{"compound": "Zr-Ti-Pd compound Zr₆TiPd", "space_group": "I4/mmm, no. 139", "method": "r²SCAN", "rigidity modulus [GPa]": 38.5, "E [GPa]": 102, "Poisson's ratio ν": 0.33, "mass per unit volume [g/cm^3]": 6.82, "bulk modulus (K) [GPa]": 99.4, "universal anisotropy index (5G_V/GR + KV/KR − 6)": 0.70}
{"compound": "Heusler UAu₂In", "method": "r²SCAN", "number of electrons in occupied 6d states per U atom": 2.8, "U 6d-band center vs. EF (occupied states) [eV]": -3.19, "number of electrons in occupied 5f states per U atom": 3.0, "U 5f-band center vs. EF (occupied states) [eV]": -0.62, "number of electrons in occupied 5d states per Au atom": 9.5, "Au 5d-band center vs. EF (occupied states) [eV]": -4.87}